Computed values

K2NiF4-type calcium orthosilicate
functional: AM05
cell volume V: 148.0 Å³
number of atoms in the cell: 14
volume per atom: 10.57 Å³

CdSnSb2 (R3m)
functional: PET-OMat-S (machine-learned potential)
cell volume (hexagonal axes, 12 atoms): 437.4 Å³
volume per atom: 36.45 Å³

TiCo2Ni (Cmcm)
functional: DFT (r2SCAN)
unit cell volume: 187.4 Å³
number of atoms in the cell: 16

Ni2PtSb (I4/mmm)
functional: DFT (r2SCAN)
cell volume V (Z = 4): 226.4 Å³
volume per atom: 14.15 Å³